With r²SCAN+rVV10, we obtain for CaPtSr$_2$ [Cmcm, no. 63] (remark: metallic, and in good metals electrons carry most of the heat) a bulk over shear modulus of 1.81, a longitudinal sound speed of 2.94 km/s, a transverse sound speed of 1.66 km/s, a mean sound speed of 1.84 km/s, a Debye temperature of 168 K and a minimum lattice thermal conductivity of 0.32 W/(m K).